With HSE, we obtain for Tl2Mn2NpSe4 (C2/m) a calculated bandgap energy of 0.00 eV. Calculations on Ti2Rh9Cu intermetallic (P4/mmm, tetragonal) with HSE yield a calculated bandgap energy of 0.00 eV. With HSE, we obtain for the (110) face of Nb5Mo intermetallic (P4/mmm, tetragonal) (4.6 Å thick film) a calculated bandgap energy of 0.00 eV. Calculations on AgLaSn intermetallic (P63/mmc, hexagonal) (keeping the MgLaSn lattice) with HSE yield a calculated bandgap energy of 0.00 eV.